First-principles data

## Hf2NbCN2 (I4mm)
rev-vdW-DF2 results
remark: doubtful: it includes the strain energy of another functional's geometry
E_f: -1.5 eV atom⁻¹

## Ca2Cl7Cs3 (I4/mmm)
r²SCAN results
E_f: -2.6 eV atom⁻¹